Calculated properties

DFT-r2SCAN run on monoclinic AgSbO3 (C2/m), T = 300 K finished: frequency below which heat is carried (50%) = 48 cm-1, frequency below which heat is carried (90%) = 304 cm-1
DFT-r2SCAN run on tetragonal platinum vanadium oxide PtVO4 (I4_1md), T = 600 K finished: frequency below which heat is carried (50%) = 79 cm-1, frequency below which heat is carried (90%) = 178 cm-1
r2SCAN+rVV10 run on monoclinic cadmium beryllium telluride CdBeTe2 (Cm), T = 600 K finished: frequency below which heat is carried (50%) = 29 cm-1, frequency below which heat is carried (90%) = 88 cm-1
DFT-r2SCAN run on SrCa4O5 (C2/m), at 300 K finished: frequency below which heat is carried (50%) = 87 cm-1, frequency below which heat is carried (90%) = 235 cm-1
r2SCAN+rVV10 run on monoclinic silver tin arsenide AgSn2As3 (Cc), T = 300 K finished: frequency below which heat is carried (50%) = 25 cm-1, frequency below which heat is carried (90%) = 77 cm-1
DFT-r2SCAN run on monoclinic SrHfGe2O7 (C2), T = 300 K finished: frequency below which heat is carried (50%) = 55 cm-1, frequency below which heat is carried (90%) = 234 cm-1
DFT-r2SCAN run on tetragonal CuAlGeSe4 (I-4), T = 600 K finished: frequency below which heat is carried (50%) = 39 cm-1, frequency below which heat is carried (90%) = 61 cm-1
DFT-r2SCAN run on Ti2AlN (P63/mmc), at 600 K finished: frequency below which heat is carried (50%) = 174 cm-1, frequency below which heat is carried (90%) = 272 cm-1
DFT-r2SCAN run on orthorhombic cesium zinc oxide Cs2Zn3O4 (Ibam), T = 300 K finished: frequency below which heat is carried (50%) = 53 cm-1, frequency below which heat is carried (90%) = 195 cm-1
DFT-r2SCAN run on orthorhombic As2O5, T = 600 K finished: frequency below which heat is carried (50%) = 89 cm-1, frequency below which heat is carried (90%) = 254 cm-1
DFT-r2SCAN run on cubic RhSbSe (P2_13), T = 300 K finished: frequency below which heat is carried (50%) = 67 cm-1, frequency below which heat is carried (90%) = 148 cm-1
r2SCAN+rVV10 run on orthorhombic PdS2 (Pbca), at 300 K finished: frequency below which heat is carried (50%) = 57 cm-1, frequency below which heat is carried (90%) = 123 cm-1
r2SCAN+rVV10 run on CrSnSe3 (P21/m), at 300 K finished: frequency below which heat is carried (50%) = 35 cm-1, frequency below which heat is carried (90%) = 96 cm-1
r2SCAN+U run on rhombohedral zinc manganese chromium oxide ZnMnCr2O6 (R3), T = 300 K finished: frequency below which heat is carried (50%) = 78 cm-1, frequency below which heat is carried (90%) = 225 cm-1
DFT-r2SCAN run on double perovskite Sr2SmSbO6, T = 300 K finished: frequency below which heat is carried (50%) = 56 cm-1, frequency below which heat is carried (90%) = 179 cm-1
r2SCAN+U run on rhombohedral nickel iron tantalum oxide Ni2FeTaO6 (R3), T = 600 K finished: frequency below which heat is carried (50%) = 66 cm-1, frequency below which heat is carried (90%) = 182 cm-1
r2SCAN+rVV10 run on monoclinic yttrium aluminum telluride YAlTe2 (Pm), T = 600 K finished: frequency below which heat is carried (50%) = 58 cm-1, frequency below which heat is carried (90%) = 114 cm-1
DFT-r2SCAN run on pyrite-type MgF2, T = 300 K finished: frequency below which heat is carried (50%) = 136 cm-1, frequency below which heat is carried (90%) = 345 cm-1
r2SCAN+rVV10 run on Ba2Mn2Bi2O (P63/mmc), at 600 K finished: frequency below which heat is carried (50%) = 42 cm-1, frequency below which heat is carried (90%) = 69 cm-1
r2SCAN+U run on KNiP3O9 (R3), at 600 K finished: frequency below which heat is carried (50%) = 69 cm-1, frequency below which heat is carried (90%) = 582 cm-1
DFT-r2SCAN run on monoclinic cobalt phosphide CoP2 (P2_1/c), T = 300 K finished: frequency below which heat is carried (50%) = 150 cm-1, frequency below which heat is carried (90%) = 264 cm-1
r2SCAN+U run on monoclinic BaMn2FeSi2O9 (C2), T = 300 K finished: frequency below which heat is carried (50%) = 67 cm-1, frequency below which heat is carried (90%) = 479 cm-1
DFT-r2SCAN run on Ta3AlC2 MAX phase, T = 300 K finished: frequency below which heat is carried (50%) = 120 cm-1, frequency below which heat is carried (90%) = 178 cm-1
r2SCAN+rVV10 run on BaErCuSe3 (Cmcm), at 300 K finished: frequency below which heat is carried (50%) = 42 cm-1, frequency below which heat is carried (90%) = 99 cm-1
DFT-r2SCAN run on tetragonal PtS, T = 300 K finished: frequency below which heat is carried (50%) = 70 cm-1, frequency below which heat is carried (90%) = 137 cm-1
r2SCAN+rVV10 run on rhombohedral thallium thulium selenide TlTmSe2 (R-3m), T = 600 K finished: frequency below which heat is carried (50%) = 37 cm-1, frequency below which heat is carried (90%) = 144 cm-1
r2SCAN+U run on orthorhombic MnOF (Imma), T = 600 K finished: frequency below which heat is carried (50%) = 89 cm-1, frequency below which heat is carried (90%) = 343 cm-1
DFT-r2SCAN run on AlSiCN (P3m1), at 600 K finished: frequency below which heat is carried (50%) = 179 cm-1, frequency below which heat is carried (90%) = 387 cm-1
DFT-r2SCAN run on wurtzite BeTe, T = 300 K finished: frequency below which heat is carried (50%) = 89 cm-1, frequency below which heat is carried (90%) = 124 cm-1
r2SCAN+rVV10 run on spinel Y2MgTe4, T = 300 K finished: frequency below which heat is carried (50%) = 27 cm-1, frequency below which heat is carried (90%) = 76 cm-1
r2SCAN+U run on trigonal SrNiTeO6 (P312), T = 300 K finished: frequency below which heat is carried (50%) = 79 cm-1, frequency below which heat is carried (90%) = 202 cm-1
r2SCAN+U run on NiZrTeO6 (P-31c), at 600 K finished: frequency below which heat is carried (50%) = 65 cm-1, frequency below which heat is carried (90%) = 288 cm-1